Calculated properties

| formula | space group | method | result |
|---|---|---|---|
| orthorhombic Mg2Zr3NiIr2Al | Amm2 | DFT-r2SCAN | energy above hull 39 meV/atom; cohesive energy 5.42 eV/atom; states at Fermi level 0.69 per eV per atom; unenhanced Sommerfeld coefficient 14.58 mJ/(mol K²); density 8.27 g/cm³; formation energy with spin-orbit coupling -0.644 eV/atom |
| rhombohedral La2CoRu3 | R-3m | DFT-r2SCAN | energy above hull 66 meV/atom; cohesive energy 5.34 eV/atom; states at Fermi level 0.76 per eV per atom; unenhanced Sommerfeld coefficient 10.74 mJ/(mol K²); density 9.62 g/cm³ |
| Sc12RhIn3 | P4/mmm | DFT-r2SCAN | energy above hull 80 meV/atom; cohesive energy 4.16 eV/atom; states at Fermi level 0.75 per eV per atom; unenhanced Sommerfeld coefficient 28.3 mJ/(mol K²); density 4.58 g/cm³ |
| LaScIn6 | P4/mmm | DFT-r2SCAN | energy above hull 7 meV/atom; cohesive energy 3.28 eV/atom; states at Fermi level 0.52 per eV per atom; unenhanced Sommerfeld coefficient 9.76 mJ/(mol K²); density 7.28 g/cm³ |
| hexagonal V4AuSiC2 | P-6m2 | DFT-r2SCAN | energy above hull 83 meV/atom; cohesive energy 5.75 eV/atom; states at Fermi level 0.60 per eV per atom; unenhanced Sommerfeld coefficient 11.28 mJ/(mol K²); density 7.95 g/cm³; formation energy with spin-orbit coupling -0.509 eV/atom |
| monoclinic Sr4PdAg2 | C2/m | DFT-r2SCAN | energy above hull 36 meV/atom; cohesive energy 2.76 eV/atom; states at Fermi level 0.42 per eV per atom; unenhanced Sommerfeld coefficient 7.00 mJ/(mol K²); density 4.57 g/cm³ |
| hexagonal FeNi6Sn | P-6m2 | DFT-r2SCAN | energy above hull 77 meV/atom; cohesive energy 4.54 eV/atom; states at Fermi level 0.85 per eV per atom; unenhanced Sommerfeld coefficient 15.92 mJ/(mol K²); density 9.29 g/cm³; formation energy with spin-orbit coupling -0.056 eV/atom |
| monoclinic Ca2CoSi2 | C2/m | DFT-r2SCAN | energy above hull 106 meV/atom; cohesive energy 4.10 eV/atom; states at Fermi level 0.44 per eV per atom; unenhanced Sommerfeld coefficient 5.20 mJ/(mol K²); density 3.26 g/cm³ |